Computed values

| formula | symmetry | theory | result |
|---|---|---|---|
| ZrNb₅Ir₂ | P4̄m2, tetragonal | r2SCAN | unit cell volume (Z = 1) 139.6 Å³ |
| Rb₂VF₅ | Immm, orthorhombic | CHGNet 0.3.0 (machine-learned potential) | cell volume 308.8 Å³; number of atoms in the cell 16 |
| Pa2MoOs3Al8 | Cmcm | r2SCAN | conventional cell volume 939.1 Å³; number of atoms in the cell 56 |
| WRh₂Cu | Pmmm, orthorhombic | optB88-vdW | volume of the conventional unit cell 55.99 Å³; number of atoms in the cell 4; volume per atom 14.00 Å³ |
| C₁₂H₁₆HgN₂S₈ | C2/m, monoclinic | PET-OMAD-S+D3(BJ) (machine-learned potential) | volume of the unit cell 995.3 Å³; number of formula units Z 2 |
| Ga₅Sb₄As | Cm, monoclinic | PBEsol | unit cell volume 547.4 Å³; number of formula units Z 2 |
| TaCoCuAl | F-43m | mBEEF | volume of the unit cell 207.3 Å³; number of formula units Z 4 |
| NaMgAlO₃ | C2/c, monoclinic | MACE-MPA-0 (machine-learned potential) | unit cell volume 287.0 Å³; number of atoms in the cell 24 |
| YScSi₃N₄O₃ | Cmm2, orthorhombic | MACE-MPA-0 (machine-learned potential) | conventional cell volume 556.7 Å³; number of formula units Z 4; volume per atom 11.60 Å³ |
| LiGeBiTe₃ | P3m1, trigonal | LDA | unit cell volume 162.8 Å³; number of formula units Z 1 |
| YPdAs | F4̄3m, cubic | r2SCAN | unit cell volume (Z = 4) 255.9 Å³; volume per atom 21.33 Å³ |
| Mg₃Cd₄SeTe₆ | Cm, monoclinic | PET-OMat-S (machine-learned potential) | conventional cell volume (Z = 2) 966.0 Å³ |
| HoPt2Si2 | P4/nmm | r2SCAN | cell volume (Z = 2) 169.9 Å³; volume per atom 16.99 Å³ |
| SnGe | R3m, rhombohedral | PBEsol | unit cell volume (hexagonal axes) 864.3 Å³; number of formula units Z 15; volume per atom 28.81 Å³ |
| YbFePoO₆ | P3̄1c, trigonal | r2SCAN+U | cell volume (Z = 2) 230.8 Å³ |
| Bi₂Te₃ | R3̄c, rhombohedral | r2SCAN | unit cell volume (hexagonal axes) 1154 Å³; number of formula units Z 6; volume per atom 38.46 Å³ |
| AlGa3N4 | Pm-3m | r2SCAN | conventional cell volume 73.13 Å³; number of atoms in the cell 8 |
| SiPN₃ | P2₁, monoclinic | r2SCAN | volume of the unit cell 112.1 Å³; number of atoms in the cell 10 |
| Mg3PtSi4P8 | P-4 | r2SCAN | volume of the unit cell 321.6 Å³; number of formula units Z 1; volume per atom 20.10 Å³ |
| CoVO4 | Cmcm | PBEsol | unit cell volume 252.6 Å³; number of formula units Z 4 |
| Hg₂Zn₃S₂Te₃ | Imm2, orthorhombic | PET-OMat-S+D3(BJ) (machine-learned potential) | volume of the unit cell 540.4 Å³; number of formula units Z 2; volume per atom 27.02 Å³ |
| In3PAsSb | P3m1 | PBEsol | unit cell volume (24 atoms) 703.9 Å³ |
| SmLa | R3̄m, rhombohedral | PBEsol | unit cell volume (hexagonal axes) 200.0 Å³; number of atoms in the cell 6 |
| Be₂Zn | Fd3̄m, cubic | PBEsol | cell volume (24 atoms) 232.9 Å³ |
| CuHg(SeO₃)₂ | P2₁/c, monoclinic | HSE06+D3 | conventional cell volume (Z = 4) 572.8 Å³; volume per atom 14.32 Å³ |
| BaSr₃ | Pm3̄m, cubic | r2SCAN | unit cell volume (4 atoms) 241.0 Å³ |
| Li₄Se₃S | P3m1, trigonal | LDA | unit cell volume (8 atoms) 138.7 Å³; volume per atom 17.34 Å³ |
| Ti₆VW₃Si₆ | P312, trigonal | r2SCAN | unit cell volume (Z = 1) 238.3 Å³; volume per atom 14.90 Å³ |
| CSi5 | I-4m2 | GFN1-xTB (tight binding) | cell volume V (12 atoms) 214.3 Å³ |
| Na₂Ca₃Cl₈ | Pmmm, orthorhombic | r2SCAN+rVV10 | cell volume (13 atoms) 347.0 Å³ |
| In₂AlGaSb₄ | R3m, rhombohedral | PBE | cell volume V (hexagonal axes) 798.0 Å³; number of formula units Z 3 |
| Au7GeBi2 | P-4m2 | r2SCAN | volume of the unit cell 210.0 Å³; number of formula units Z 1; volume per atom 21.00 Å³ |